First-principles data

Formula	Space group	Method	Field gradient Vzz (Cu) [×10²¹ V/m²]	Field gradient's asymmetry (Cu)	Quadrupole coupling size (Cu) [MHz]	Highest NQR line (Cu) [MHz]
Hf$_{2}$ZrPdCu$_{2}$Al$_{3}$	Amm2	DFT (r2SCAN)	-3.56	0.19	18.9	9.53